Simulation summary

With HSE06 hybrid DFT, we obtain for lanthanum zirconate (No. 12) a volume of the unit cell of 399.5 Å³ and a number of atoms in the cell of 22. Calculations on FeLu2KO6 (No. 148) with CHGNet 0.3.0+D3(BJ) (machine-learned potential) yield a volume of the conventional unit cell (hexagonal axes, 30 atoms) of 413.6 Å³. With rev-vdW-DF2, we obtain for Nb3CuO8 (No. 14) a volume of the conventional unit cell of 559.2 Å³, a number of atoms in the cell of 48 and a volume per atom of 11.65 Å³. Calculations on Zn3S2Te (No. 156) with Stillinger-Weber (force field) yield a unit-cell volume of 137.3 Å³ and a number of atoms in the cell of 6. Calculations on BiNaBaTe3 (No. 11) with PET-MAD-S 1.6 (machine-learned potential) yield a conventional cell volume (Z = 2) of 425.6 Å³. With r2SCAN meta-GGA, we obtain for orthorhombic AlNbTi2 a unit-cell volume (16 atoms) of 268.0 Å³. Calculations on SnGe (No. 22) with SevenNet-l3i5 (machine-learned potential) yield a unit cell volume (24 atoms) of 575.9 Å³. With GGA-PBEsol, we obtain for Co2BeSi (No. 123) a unit cell volume of 37.36 Å³ and a number of formula units Z of 1. With r2SCAN meta-GGA, we obtain for fcc scandium a volume of the conventional unit cell of 100.7 Å³ and a number of atoms in the cell of 4. With r2SCAN meta-GGA, we obtain for CoRh2Se2S2 (Imma) a unit cell volume (28 atoms) of 478.8 Å³. Calculations on Ru2NbTi (No. 123) with GGA-PBEsol yield a volume of the conventional unit cell (Z = 1) of 58.99 Å³. Calculations on Cu2PdIr3 (No. 99) with SevenNet-l3i5 (machine-learned potential) yield a cell volume (6 atoms) of 83.94 Å³. With r2SCAN meta-GGA, we obtain for CsRbSi2 (C2/c) a cell volume V (32 atoms) of 1198 Å³. Calculations on α-lead(II) oxide (No. 129) with rev-vdW-DF2 yield a unit cell volume of 81.96 Å³, a number of formula units Z of 2 and a volume per atom of 20.49 Å³. Calculations on In2Pu (No. 227) with DFT-LDA yield a unit cell volume (Z = 8) of 565.4 Å³ and a volume per atom of 23.56 Å³. Calculations on CaV3O8 (C2/m) with r2SCAN meta-GGA yield a unit cell volume (Z = 2) of 319.1 Å³.